We ran DFT (PBEsol) on CaBrCl (Cmmm) (1 + 1 superlattice) and found that its average nearest-neighbor distance around Cl (CN = 3) is 2.728 Å.